Compound, Symmetry, Theory, Result
Sb2Bi2Se3Te3, #8, PET-OMAD-S+D3(BJ) (machine-learned potential), volume of the unit cell (20 atoms) 562.1 Å³
CrNbS5, #11, r²SCAN+rVV10, conventional cell volume (14 atoms) 262.4 Å³; volume per atom 18.74 Å³
W6AlGe, #51, r2SCAN, cell volume V 248.2 Å³; number of formula units Z 2; volume per atom 15.51 Å³
Rb2TiCl4, C2/c, r²SCAN+U, cell volume 2515 Å³; number of atoms in the cell 84